crystal, space group, functional, result
titanium mononitride, -, B3LYP, volume of the unit cell (8 atoms) 76.64 Å³
monoclinic SnY2SiO7, "Cm, No. 8", r2SCAN+rVV10, volume of the unit cell (Z = 2) 311.1 Å³; volume per atom 14.14 Å³
FeCo4Pd6Cu, Pmm2, DFT (PBEsol), volume of the unit cell 154.3 Å³; number of atoms in the cell 12; volume per atom 12.86 Å³
cubic LaAlO3, Pm-3m, DFT (PBEsol), volume of the unit cell 53.76 Å³; number of atoms in the cell 5
orthorhombic Mn8Si2B3, "Pmmn, No. 59", r2SCAN meta-GGA, volume of the unit cell 281.6 Å³; number of atoms in the cell 26
monoclinic Al5Mg, "P2/m, No. 10", PBE+D3, volume of the unit cell 101.0 Å³; number of formula units Z 1; volume per atom 16.84 Å³
rhombohedral TlRu4Sb9Te3, "R3, No. 146", r2SCAN meta-GGA, volume of the unit cell (hexagonal axes) 1238 Å³; number of atoms in the cell 51
rhombohedral PbB2SiO6, "R-3, No. 148", MACE-MPA-0 (machine-learned potential), "volume of the unit cell (hexagonal axes, 30 atoms) 318.4 Å³; volume per atom 10.61 Å³"
trigonal Ti3SSe5, "P3m1, No. 156", PBE+D3(BJ), volume of the unit cell 180.7 Å³; number of atoms in the cell 9
hexagonal IrMg4La, "P-62m, No. 189", r2SCAN meta-GGA, volume of the unit cell (18 atoms) 413.1 Å³
tetragonal TcBa2S4, "I4/mmm, No. 139", SevenNet-l3i5 (machine-learned potential), volume of the unit cell (14 atoms) 354.3 Å³
orthorhombic FeCuLuCaO5, "Pmmm, No. 47", r2SCAN+U, volume of the unit cell 106.2 Å³; number of atoms in the cell 9; volume per atom 11.80 Å³
tetragonal CrTi4N5, "I4/mmm, No. 139", MACE-MPA-0 (machine-learned potential), volume of the unit cell 187.7 Å³; number of atoms in the cell 20; volume per atom 9.384 Å³
MgCd2ZnO4, Cm, DFT (PBEsol), volume of the unit cell 223.6 Å³; number of formula units Z 2; volume per atom 13.98 Å³
orthorhombic Bi2La, "Cmce, No. 64", DFT (PBEsol), volume of the unit cell 774.1 Å³; number of atoms in the cell 24; volume per atom 32.25 Å³
CrB-type YGe, "Cmcm, No. 63", DFT (PBE), volume of the unit cell 183.3 Å³; number of atoms in the cell 8